{"compound": "rhombohedral In1 Mg4 Zn2", "space_group": "R-3m, rhombohedral", "method": "r²SCAN", "real dielectric function ε1(633 nm)": -31, "imaginary dielectric function ε2(633 nm)": 25}
{"compound": "Mn3Co5", "space_group": "Cmmm", "method": "r²SCAN", "real dielectric function ε1(633 nm)": -7.1, "imaginary dielectric function ε2(633 nm)": 21}
{"compound": "hexagonal S4 V3", "space_group": "P63/m, hexagonal", "method": "r²SCAN", "real dielectric function ε1(633 nm)": 5.9, "imaginary dielectric function ε2(633 nm)": 7.5}
{"compound": "monoclinic Co1 Ir1 Te4", "space_group": "P2/m, monoclinic", "method": "r2SCAN+rVV10", "real dielectric function ε1(633 nm)": 3.4, "imaginary dielectric function ε2(633 nm)": 18}
{"compound": "orthorhombic Sn3 Sr3 Zn2", "space_group": "Cmcm, orthorhombic", "method": "r²SCAN", "real dielectric function ε1(633 nm)": 7.0, "imaginary dielectric function ε2(633 nm)": 25}
{"compound": "orthorhombic Ba1 Rh2 Sn2", "space_group": "Fddd, orthorhombic", "method": "r²SCAN", "real dielectric function ε1(633 nm)": -0.05, "imaginary dielectric function ε2(633 nm)": 10}
{"compound": "rhombohedral S3 Si1 Te4 Y8", "space_group": "R-3m, rhombohedral", "method": "r2SCAN+rVV10", "real dielectric function ε1(633 nm)": 0.19, "imaginary dielectric function ε2(633 nm)": 11}
{"compound": "SrLa2Te3", "space_group": "Immm", "method": "r2SCAN+rVV10", "real dielectric function ε1(633 nm)": 0.89, "imaginary dielectric function ε2(633 nm)": 2.9}